Calculated properties

crystal  symmetry  case  theory  fractional four-phonon contribution to the inverse lifetime of heat-carrying phonons at 300 K from Boltzmann transport theory at the r2SCAN level [%]  phonon mean-free-path at a normalised accumulated thermal conductivity of 0.5 at 300 K (Peierls–Boltzmann equation, r²SCAN) [nm]
Ag$_{2}$GaTe$_{3}$  Imm2  temperature: 300  r2SCAN+rVV10  26.2  40.6